cubic Na3AsSe3 [P2_13]; r²SCAN+rVV10; heat of formation: -0.95 eV per atom